Q: What does r²SCAN+SOC give for In2 Se2 Te1 (C2/m, monoclinic) (remark: The undoped crystal's own electrons and holes change the coefficient by 10 μV/K or more up to 10¹⁸ per cm³ at 600 K and up to 10¹⁹ at 900 K, and the second set's often at heavier doping and lower temperature too. Those values, of which some even have their sign reversed, hang on the gap, and on giving electrons and holes the same relaxation time. r2SCAN usually makes a gap too narrow. HSE06 gives these bands a gap of 0.91 eV)?
A: The undoped carriers of each sign (600 K) is 9.7e+16 per cm³ and the undoped carriers of each sign (900 K) is 2e+18 per cm³.

Q: What does HSE06 give for the (001) face of příbramite (CuSbSe2) (Sb termination above Se, from the bulk band edges)?
A: The surface electron affinity is 3.67 eV.
In experiments on CuSbSe2 (Pnma), the surface electron affinity is 3.84 eV (hydrazine solution-processed film, from valence band edge plus gap).

Task: estimate the r2SCAN result for Co2 La1 Zn1 (Pmma, orthorhombic).
Answer: states at the Fermi level 0.44 per eV per atom

Task: estimate the r²SCAN+U result for Ga3 Mn1 Na3 O8 (R-3m, rhombohedral).
Answer: energy above hull 0.0 meV/atom and density 4.74 g/cm³